DFT results

Rb3Na2AgF9 (C2/m) was studied in HSE06, where its calculated bandgap equals 0.19 eV.
the PdSrTe (112̄0) surface (P6̄m2) (film thickness 4.6 Å) was studied in HSE06, where its calculated bandgap equals 1.83 eV.
Within r²SCAN, Cu9(PO4)8 (P-1) is found to have a calculated bandgap of 0.00 eV.
B₂CsO₆Ta (Pmn2₁) was studied in r²SCAN, where its calculated bandgap equals 3.96 eV.
Within HSE06, BaCoO₅Te (C2/c) is found to have a calculated bandgap of 2.78 eV.
The (001) surface of TaV2Ge6 (C222) (13.2 Å film) was studied in HSE06, where its calculated bandgap equals 0.00 eV.
GePtSr (P6̄m2) was studied in HSE06, where its calculated bandgap equals 0.00 eV.
Within MS1, ordered Mg₁.₅Cd₀.₅Hf₂Pt₃ (Pm) is found to have a calculated bandgap of 0.00 eV.